First-principles data

Q: What does r²SCAN give for Co3NiP4 (Pm)?
A: The net spin moment is 0.0 μB/atom.

Q: What does r²SCAN give for Ba4MnGa2S6F4 (Cmce)?
A: The net spin moment is 0.0 μB/atom.